DFT results

We ran harmonic phonons (r2SCAN+U, with PBEsol+U's Born charges) on Li2VO8P2 (P21/c) and found that its S_vib (298 K, r2SCAN+U) is 202 J/(mol K), its wavenumber of the softest cell-doubling mode from r²SCAN+U (negative when imaginary) is 39 cm⁻¹, its r2SCAN+U top-to-bottom frequency ratio of the first phonon gap (1 if gapless) is 1.01, its ω_max(Γ) (r2SCAN+U, no LO-TO splitting) is 1206 cm⁻¹, its lowest phonon frequency ω_min in r2SCAN+U (negative if imaginary, otherwise set to 0) is 0 cm⁻¹ and its lowest optical phonon frequency at Γ from r2SCAN+U (negative if imaginary) is 63 cm⁻¹.

When NiMnF6 (R-3) is calculated with harmonic phonons (r2SCAN+U, with PBE+U's Born charges), the S_vib (298 K, r2SCAN+U) is 163.2 J/(mol K), the wavenumber of the softest cell-doubling mode from r²SCAN+U (negative when imaginary) is 90 cm⁻¹, the r2SCAN+U top-to-bottom frequency ratio of the first phonon gap (1 if gapless) is 1.27, the ω_max(Γ) (r2SCAN+U, no LO-TO splitting) is 616 cm⁻¹, the lowest phonon frequency ω_min in r2SCAN+U (negative if imaginary, otherwise set to 0) is 0 cm⁻¹ and the lowest optical phonon frequency at Γ from r2SCAN+U (negative if imaginary) is 144 cm⁻¹.